BaPbO2 (R-3m) was studied in PBE+D3(BJ), where its unit cell volume (hexagonal axes, 12 atoms) equals 304.0 Å³ and its volume per atom equals 25.33 Å³.
TiAlGa2O6 (R3) was studied in PBEsol, where its unit cell volume (hexagonal axes) equals 290.8 Å³ and its number of formula units Z equals 3.
Na2NbSe2 (R3m) was studied in r²SCAN+rVV10, where its unit cell volume (hexagonal axes, 15 atoms) equals 350.4 Å³.
Within vdW-DF-cx, NaSe2NbO7 (Cmcm) is found to have a cell volume of 605.6 Å³ and a number of formula units Z of 4.
HfRh4Zn2Si (P4/mmm) was studied in r2SCAN, where its volume of the unit cell (Z = 1) equals 111.3 Å³.
K3Ag3Bi2 (R-3m) was studied in PBEsol, where its unit-cell volume (hexagonal axes, 24 atoms) equals 740.4 Å³.
Within r2SCAN, Tb3InC (Pm-3m) is found to have a unit cell volume (5 atoms) of 120.3 Å³.
Within WC, MnIrPtAl (F-43m) is found to have a cell volume (16 atoms) of 223.6 Å³ and a volume per atom of 13.98 Å³.
Within r2SCAN, Th3PaC4 (Fmm2) is found to have a unit cell volume (Z = 4) of 596.8 Å³.
TiRh2Al3 (P4/mmm) was studied in r2SCAN, where its cell volume (6 atoms) equals 85.14 Å³.
Within r²SCAN+D3(BJ), Hf3S4Se2 (C2/m) is found to have a unit-cell volume (18 atoms) of 420.6 Å³.
Within r2SCAN, TlMg2TaO6 (R3) is found to have a unit cell volume (hexagonal axes, 30 atoms) of 346.5 Å³.